{"formula": "AlPt2Ga", "sg": "I4/mmm", "xc": "PET-OMat-S (machine-learned potential)", "unit-cell volume [Å³]": 120.2, "number of formula units Z": 2}